According to PBEsol, MnFe₄Pt₃Pd₄ (#47) (remark: not the ground state; doubtful: it relaxed to a cell whose proportions differ from the given one's by over 8%) has a unit cell volume (Z = 1) of 164.6 Å³.

According to r²SCAN, CaCo₂AlSi₂ (#63) has a unit cell volume (Z = 4) of 355.0 Å³.

At the r²SCAN level, Ca₂(PO₄)Cl (#57) shows a unit cell volume of 464.6 Å³ and a number of formula units Z of 4.

According to PET-OMat-S (machine-learned potential), TiFe₄In (#216) has a unit cell volume (Z = 4) of 323.1 Å³.

According to PET-OMAD-S (machine-learned potential), CdZn₅Se₂Te₄ (#156) has a unit cell volume of 325.0 Å³ and a number of formula units Z of 1.

According to r2SCAN+U+rVV10, cobalt hydroxyfluoride (#160) has a unit cell volume (hexagonal axes, Z = 3) of 121.8 Å³ and a volume per atom of 10.15 Å³.

At the r2SCAN+rVV10 level, Ag2HgGeTe4 (I-42m) shows a unit cell volume of 506.2 Å³ and a number of atoms in the cell of 16.

At the vdW-DF-cx level, L12 Fe3Ga (Pm-3m) shows a unit cell volume of 46.85 Å³ and a number of atoms in the cell of 4.

According to r2SCAN+SOC, CaYPt₄In₂ (#187) has a unit cell volume of 161.6 Å³, a number of formula units Z of 1 and a volume per atom of 20.20 Å³.

At the LDA level, AlRe₃ (#225) shows a unit cell volume of 226.8 Å³ and a number of formula units Z of 4.

At the r²SCAN level, NiCuSi₂ (#137) shows a unit cell volume (32 atoms) of 401.9 Å³.

According to BEEF-vdW, L12 NbRh₃ has a unit cell volume of 59.72 Å³ and a number of formula units Z of 1.

At the r²SCAN level, YAl₂Ge (#123) shows a unit cell volume (Z = 1) of 77.60 Å³.

According to HSE06, Fr₂MoCuI₆ (#225) (remark: not the ground state) has a unit cell volume of 1552 Å³ and a number of atoms in the cell of 40.

According to r²SCAN, RuPtAl2 (P4/mmm) has a unit cell volume of 54.40 Å³ and a number of formula units Z of 1.

According to r²SCAN, Mn₂TaVO₆ (#7) has a unit cell volume of 220.8 Å³, a number of formula units Z of 2 and a volume per atom of 11.04 Å³.

At the r²SCAN level, MoMnCo₄ (#216) shows a unit cell volume of 289.2 Å³ and a number of formula units Z of 4.

At the HSE06 level, hypodiboric acid (#14) shows a unit cell volume (40 atoms) of 440.4 Å³.

At the HSE06 level, CaPbMo2O8 (I-4) shows a unit cell volume of 340.4 Å³, a number of atoms in the cell of 24 and a volume per atom of 14.18 Å³.

According to PBEsol, ScCuS₂ (#166) has a unit cell volume (hexagonal axes) of 253.8 Å³ and a number of atoms in the cell of 12.

According to r²SCAN, RuCoPbO₆ (#149) has a unit cell volume (Z = 1) of 108.0 Å³.

At the AM05 level, ordered Cd₀.₂₅Hg₀.₇₅Te (#215) shows a unit cell volume (8 atoms) of 279.7 Å³.

According to PBEsol, Ru₂PdNiGe₄ (#6) has a unit cell volume of 115.8 Å³ and a number of atoms in the cell of 8.

At the r2SCAN+rVV10 level, Rb3La2BiTe6 (C2/m) shows a unit cell volume (24 atoms) of 954.7 Å³.